Computed values

Task: estimate the PET-OMat-S (machine-learned potential) result for Pt2AuSn4 in #166 ((0001)-plane biaxial strain: +1%).
Answer: average volume per atom 23 Å³ per atom

Task: estimate the r²SCAN result for Rb4Hg2O in #12.
Answer: average volume per atom 39 Å³ per atom

Q: What does MACE-MPA-0 (machine-learned potential) give for Mg6AgAl in #139?
A: The average volume per atom is 21 Å³ per atom.

Task: estimate the MEAM (force field) result for PtCu3 in Pm-3m (+1.2% biaxial strain in the (001) plane).
Answer: average volume per atom 13 Å³ per atom

Q: What does MACE-MPA-0 (machine-learned potential) give for TaNbMnRu3 in #139?
A: The average volume per atom is 15 Å³ per atom.

Q: What does r²SCAN give for Y2Sn in #189?
A: The average volume per atom is 29 Å³ per atom.

Task: estimate the TM result for CaAg2SiSe3S in #1 (remark: doubtful: it relaxed to a cell whose proportions differ from the given one's by over 8%).
Answer: average volume per atom 23 Å³ per atom

Q: What does r2SCAN+rVV10 give for Cs2Bi2ZnS5 in #62?
A: The average volume per atom is 29 Å³ per atom.